r2SCAN + SOC predicts that Sr3TeSe2 in #164 has an intrinsic Seebeck coefficient at 900 K with DOS scattering of -437 μV/K.
HSE06 + SOC gives Cu3Au-type ZrPt3 an intrinsic Seebeck coefficient at 300 K with DOS scattering of 21 μV/K, an intrinsic Seebeck coefficient at 600 K with DOS scattering of 45 μV/K and an intrinsic Seebeck coefficient at 900 K with DOS scattering of 56 μV/K.
r2SCAN + SOC predicts that Ag2In2TeS3 in #5 (remark: The undoped crystal's own electrons and holes change the coefficient by 10 μV/K or more up to 10¹⁹ per cm³ at 900 K, and the second set's often at heavier doping and lower temperature too. Those values hang on the gap, and on giving electrons and holes the same relaxation time. r2SCAN usually makes a gap too narrow. HSE06 gives these bands a gap of 1.29 eV) has an intrinsic Seebeck coefficient at 600 K with DOS scattering of -616 μV/K and an intrinsic Seebeck coefficient at 900 K with DOS scattering of -391 μV/K.
r2SCAN + SOC gives Ti2FePtSb2 in #122 (remark: The undoped crystal's own electrons and holes change the coefficient by 10 μV/K or more up to 10¹⁹ per cm³ at 900 K, and the second set's often at heavier doping and lower temperature too. Those values hang on the gap, and on giving electrons and holes the same relaxation time. HSE06 gives these bands a gap of 1.55 eV) an intrinsic Seebeck coefficient at 600 K with DOS scattering of -609 μV/K and an intrinsic Seebeck coefficient at 900 K with DOS scattering of -347 μV/K.
HSE06 + SOC gives CsCu2Sc3Te6 in C2/m an intrinsic Seebeck coefficient at 300 K with DOS scattering of 745 μV/K, an intrinsic Seebeck coefficient at 600 K with DOS scattering of 391 μV/K and an intrinsic Seebeck coefficient at 900 K with DOS scattering of 264 μV/K.
r2SCAN + SOC gives Ta2Ru3Sn2 in #160 (remark: The undoped crystal's own electrons and holes change the coefficient by 10 μV/K or more up to 10¹⁹ per cm³ at 600 K and up to 10¹⁹ at 900 K, and the second set's often at heavier doping and lower temperature too. Those values hang on the gap, and on giving electrons and holes the same relaxation time. HSE06 gives these bands a gap of 0.84 eV) an intrinsic Seebeck coefficient at 300 K with DOS scattering of -407 μV/K, an intrinsic Seebeck coefficient at 600 K with DOS scattering of -277 μV/K and an intrinsic Seebeck coefficient at 900 K with DOS scattering of -162 μV/K.